wurtz-stannite Li₂CdSnS₄, N_{S}, on the 2a site, fractional coordinates 0, 0.68, 0.63 / r2SCAN with HSE06 band edges / zero-phonon line energy E_ZPL for capture of an electron by the defect with charge 0 1.66 eV / lattice reorganization energy λ (e⁻ capture, initial q = 0) 0.72 eV / average phonon energy ⟨ħω⟩ for electron trapping at a defect of charge 0 37 meV / lower bound on the Huang–Rhys factor S for electron capture in charge state 0 19.7 / classical barrier for electron capture by multiphonon emission at a center of charge 0 0.31 eV / emission peak energy for radiative electron capture in charge state 0 0.94 eV
MgHgTe2 (I-42d), F on Te's site / r2SCAN+rVV10 with HSE06 band edges / zero-phonon energy for hole capture at a centre of charge -3 1.35 eV / Franck–Condon relaxation energy on hole trapping by the -3 charge state 0.37 eV / mean phonon energy ħω for hole capture at q = -3 13 meV / classical activation barrier to radiationless hole capture at a centre of charge -3 0.66 eV / Eem (radiative h⁺ capture, initial charge -3) 0.98 eV / FWHM at room temperature of the luminescence from hole capture by a centre of charge -3 0.33 eV